DFT results

r2SCAN+rVV10 run on CrVO2F in Cc finished: total spin moment = 0.76 μB per formula unit
optPBE-vdW run on Pb2Mn2S3Te in Pm finished: magnetic moment = 0.00 μB per formula unit